Simulation summary

With rev-vdW-DF2, we obtain for Ti2Si3C3Sn2 (R3m) a cell volume V (hexagonal axes, Z = 3) of 472.3 Å³.

With PBEsol, we obtain for Zr5Au4Co (P4/mmm) a unit cell volume of 183.0 Å³ and a number of atoms in the cell of 10.

Calculations on NbTa2Se2 (No. 139) with vdW-DF3-opt2 yield a unit cell volume of 193.5 Å³ and a number of atoms in the cell of 10.

With PET-OMat-S (machine-learned potential), we obtain for CoSn2 (cobalt distannide) (No. 140) a conventional cell volume of 223.1 Å³ and a number of atoms in the cell of 12.

Calculations on Ba2CP2Br2 (No. 12) with PET-MAD-S 1.6 (machine-learned potential) yield a unit cell volume of 471.3 Å³ and a number of formula units Z of 2.

Calculations on RbS3Cl (No. 160) with PBEsol yield a volume of the unit cell (hexagonal axes, 15 atoms) of 435.4 Å³.

Calculations on SnGe (No. 51) with PET-OMat-S (machine-learned potential) yield a volume of the conventional unit cell of 120.4 Å³ and a number of formula units Z of 2.

Calculations on Hf3WO8 (No. 187) with r²SCAN+rVV10 yield a cell volume of 149.7 Å³, a number of atoms in the cell of 12 and a volume per atom of 12.47 Å³.